Calculated properties

We ran r²SCAN on tetragonal Pd5AgZn4 (space group P4/mmm) and found that its ρλ figure of merit along the worst transport axis is 13.3 ×10⁻¹⁶ Ω m².
When rhombohedral Cu6RhF12 (space group R-3) is calculated with r²SCAN+U, the ρλ figure of merit along the worst transport axis is 264 ×10⁻¹⁶ Ω m² and the transport spin polarization is -100 %.
We ran r²SCAN+rVV10 on Tl3Mn2HfTe6 (space group C2/m) and found that its ρλ figure of merit along the worst transport axis is 62.5 ×10⁻¹⁶ Ω m² and its transport spin polarization is 34 %.
When tetragonal ScZr2Cu2 (space group P4/mbm) is calculated with r²SCAN, the ρλ figure of merit along the worst transport axis is 23.7 ×10⁻¹⁶ Ω m².
When tetragonal SrMg6Ge2 (space group P4/mmm) is calculated with r²SCAN, the ρλ figure of merit along the worst transport axis is 20.2 ×10⁻¹⁶ Ω m².
We ran r²SCAN+rVV10 on monoclinic Y4PtPTe2 (space group P2/m) and found that its ρλ figure of merit along the worst transport axis is 35.7 ×10⁻¹⁶ Ω m².
When orthorhombic Rh4IrZn (space group Pmmm) is calculated with r²SCAN, the ρλ figure of merit along the worst transport axis is 7.90 ×10⁻¹⁶ Ω m².
We ran r²SCAN on rhombohedral Zr3Au2Zn7 (space group R-3m) and found that its ρλ figure of merit along the worst transport axis is 16.7 ×10⁻¹⁶ Ω m² and its transport spin polarization is -11 %.